Calculated properties

[DFT-PBEsol] Na3TeF (space group Pm-3m), at 4 GPa: lowest optical phonon at the zone centre (negative if imaginary) = 130.1 cm⁻¹, mean electronic relative permittivity = 4.162, long-wavelength refractive index (mean over directions) = 2.040, birefringence (extraordinary less ordinary index) = 0.000